Task: estimate the PET-OMat-S (machine-learned potential) result for CaMnAlIn2 (P4/mmm) (remark: not the ground state).
Answer: unit cell volume (5 atoms) 117.6 Å³